Simulation summary

Within DFT (r2SCAN), monoclinic RbLu(SO$_{4}$)$_{2}$ (space group P2/c, #13) (temp. 300 K) is found to have a 50% quantile of the κ$_{L}$-weighted phonon frequency distribution for a 100 nm grain size of 50 cm⁻¹.
orthorhombic NaCu$_{2}$O$_{2}$ (space group Pnma, #62) (temp. 300 K) was studied in DFT (r2SCAN), where its 50% quantile of the κ$_{L}$-weighted phonon frequency distribution for a 100 nm grain size equals 94 cm⁻¹ and its 90% quantile of the κ$_{L}$-weighted phonon frequency distribution for a 100 nm grain size equals 221 cm⁻¹.
Within DFT (r2SCAN), hexagonal YHSe (space group P$\bar{6}$m2, #187) (temp. 600 K) is found to have a 50% quantile of the κ$_{L}$-weighted phonon frequency distribution for a 100 nm grain size of 119 cm⁻¹ and a 90% quantile of the κ$_{L}$-weighted phonon frequency distribution for a 100 nm grain size of 167 cm⁻¹.
Within DFT (r2SCAN), LaAgOSe (space group P4/nmm) (at 300 K) is found to have a 50% quantile of the κ$_{L}$-weighted phonon frequency distribution for a 100 nm grain size of 126 cm⁻¹ and a 90% quantile of the κ$_{L}$-weighted phonon frequency distribution for a 100 nm grain size of 379 cm⁻¹.
Within DFT (r2SCAN), rhombohedral CaTi$_{4}$(AsO$_{4}$)$_{6}$ (space group R$\bar{3}$, #148) (temp. 300 K) is found to have a 50% quantile of the κ$_{L}$-weighted phonon frequency distribution for a 100 nm grain size of 76 cm⁻¹ and a 90% quantile of the κ$_{L}$-weighted phonon frequency distribution for a 100 nm grain size of 286 cm⁻¹.
trigonal RbCr(SO$_{4}$)$_{2}$ (space group P$\bar{3}$, #147) (temp. 300 K) was studied in r2SCAN+U, where its 90% quantile of the κ$_{L}$-weighted phonon frequency distribution for a 100 nm grain size equals 349 cm⁻¹.
monoclinic Ba$_{2}$CaGa$_{2}$P$_{4}$ (space group C2/m, #12) (temp. 300 K) was studied in r2SCAN+rVV10, where its 50% quantile of the κ$_{L}$-weighted phonon frequency distribution for a 100 nm grain size equals 59 cm⁻¹ and its 90% quantile of the κ$_{L}$-weighted phonon frequency distribution for a 100 nm grain size equals 166 cm⁻¹.
orthorhombic SnVS$_{3}$ (space group Pnma, #62) (temp. 300 K) was studied in r2SCAN+rVV10, where its 50% quantile of the κ$_{L}$-weighted phonon frequency distribution for a 100 nm grain size equals 56 cm⁻¹ and its 90% quantile of the κ$_{L}$-weighted phonon frequency distribution for a 100 nm grain size equals 140 cm⁻¹.
trigonal CaMg$_{2}$SbAs (space group P3m1, #156) (temp. 300 K) was studied in r2SCAN+rVV10, where its 50% quantile of the κ$_{L}$-weighted phonon frequency distribution for a 100 nm grain size equals 70 cm⁻¹ and its 90% quantile of the κ$_{L}$-weighted phonon frequency distribution for a 100 nm grain size equals 133 cm⁻¹.
Within r2SCAN+rVV10, Ba3Zn2P4 (space group C2/m) (at 600 K) is found to have a 50% quantile of the κ$_{L}$-weighted phonon frequency distribution for a 100 nm grain size of 47 cm⁻¹ and a 90% quantile of the κ$_{L}$-weighted phonon frequency distribution for a 100 nm grain size of 117 cm⁻¹.
Within r2SCAN+rVV10, rhombohedral Ba$_{2}$PtSe (space group R$\bar{3}$m, #166) (temp. 600 K) is found to have a 50% quantile of the κ$_{L}$-weighted phonon frequency distribution for a 100 nm grain size of 41 cm⁻¹ and a 90% quantile of the κ$_{L}$-weighted phonon frequency distribution for a 100 nm grain size of 91 cm⁻¹.
PdO2 (space group P63mc) (at 600 K) was studied in r2SCAN+rVV10, where its 50% quantile of the κ$_{L}$-weighted phonon frequency distribution for a 100 nm grain size equals 154 cm⁻¹ and its 90% quantile of the κ$_{L}$-weighted phonon frequency distribution for a 100 nm grain size equals 288 cm⁻¹.